Mg₂PbHg₄Se₇ (R3m, No. 160) by PET-OMat-S (machine-learned potential) -> unit-cell volume (hexagonal axes, 42 atoms) 1298 Å³, volume per atom 30.90 Å³
NbMoC2 (P63/mmc) by r²SCAN -> unit-cell volume (Z = 2) 88.70 Å³
Mg2Ti3GaO8 (R-3m) by r²SCAN -> unit-cell volume (hexagonal axes) 455.7 Å³, number of formula units Z 3
SrLi₄CTe (R3m, No. 160) by GGA-PBE -> unit-cell volume (hexagonal axes, 21 atoms) 383.1 Å³
ZnSO4·H2O (C2/c) by r2SCAN+rVV10 -> unit-cell volume 346.7 Å³, number of formula units Z 4, volume per atom 9.630 Å³
Ti₈Co₅Ir₃ (I4/mmm, No. 139) by PET-OMat-S (machine-learned potential) -> unit-cell volume (32 atoms) 451.9 Å³
MgHfF₆ (R-3, No. 148) by r²SCAN -> unit-cell volume (hexagonal axes, 24 atoms) 359.5 Å³
Cs₃InV₂O₈ (P-3m1, No. 164) by r²SCAN -> unit-cell volume (Z = 1) 256.5 Å³, volume per atom 18.32 Å³
Ca₂CuAlO₃S (P4/nmm, No. 129) by r²SCAN -> unit-cell volume (16 atoms) 204.0 Å³
HfSSe (P3m1, No. 156) by LDA -> unit-cell volume (Z = 3) 197.3 Å³, volume per atom 21.92 Å³
Ge₃Si₅C₄ (P3m1, No. 156) by GFN1-xTB (tight binding) -> unit-cell volume 188.8 Å³, number of formula units Z 1
MgCdO₂ (P-4m2, No. 115) by RPBE -> unit-cell volume 60.00 Å³, number of formula units Z 1
In₇AlSb₇As (Pm, No. 6) by r²SCAN -> unit-cell volume 537.6 Å³, number of formula units Z 1, volume per atom 33.60 Å³
CaCd₂ZnO₄ (P3m1, No. 156) by GGA-PBE -> unit-cell volume (Z = 1) 128.3 Å³, volume per atom 16.04 Å³
SnSi₄ (Imm2, No. 44) by GFN1-xTB (tight binding) -> unit-cell volume 471.3 Å³, number of formula units Z 4
Sn₅Sb₄Te₃ (P-3m1, No. 164) by r2SCAN+rVV10 -> unit-cell volume (12 atoms) 358.2 Å³
CsLiH2 (Pmna) by r²SCAN -> unit-cell volume (16 atoms) 503.5 Å³
ScAlSe₃ (Pnma, No. 62) by r2SCAN+rVV10 -> unit-cell volume (20 atoms) 514.6 Å³
double perovskite NaLa₂TaO₆ by r²SCAN -> unit-cell volume (Z = 2) 277.3 Å³
Ca₆STeSe₄ (C2/m, No. 12) by GGA-PBEsol -> unit-cell volume 619.5 Å³, number of atoms in the cell 24, volume per atom 25.81 Å³
B2 VRu by GGA-PBEsol -> unit-cell volume (Z = 1) 26.19 Å³
SrMgAu₂ (Fm-3m, No. 225) by GGA-PBE -> unit-cell volume (Z = 4) 382.1 Å³
CaMg₂Hf₉O₃ (P-3m1, No. 164) by GGA-PBEsol -> unit-cell volume 266.0 Å³, number of formula units Z 1
LuCo(BO₃)₂ (R-3, No. 148) by r²SCAN -> unit-cell volume (hexagonal axes) 283.5 Å³, number of atoms in the cell 30
MnO (R-3m, No. 166) by rigid-ion Morse (force field) (remark: doubtful) -> unit-cell volume (hexagonal axes) 65.65 Å³, number of atoms in the cell 6
Sc₅Zr₅Ga₆ (Amm2, No. 38) by r²SCAN -> unit-cell volume 654.4 Å³, number of atoms in the cell 32
ZrV₂B₂ (Cmmm, No. 65) by GGA-PBE -> unit-cell volume 118.4 Å³, number of atoms in the cell 10
Ir₂B₃ (P6₃/mmc, No. 194) by PET-OMat-S (machine-learned potential) -> unit-cell volume 101.3 Å³, number of formula units Z 2
MgP2 (P41212) by r²SCAN -> unit-cell volume 551.5 Å³, number of formula units Z 8
MoCl₃ (Pm-3m, No. 221) by SCAN -> unit-cell volume 107.8 Å³, number of formula units Z 1
Al₃GaN₃As (Cm, No. 8) by r²SCAN -> unit-cell volume (16 atoms) 210.3 Å³
BaZrO₃ (R-3c, No. 167) by MS-PBEl -> unit-cell volume (hexagonal axes, 30 atoms) 452.6 Å³, volume per atom 15.09 Å³